First-principles data

Crystal; Symmetry; System; Functional; Total energy change on exchanging the positions of two nearby atoms [eV]
Y6C3Te2; C2/m; Te and Y on each other's sites, charge: 0; DFT (r2SCAN); 6.46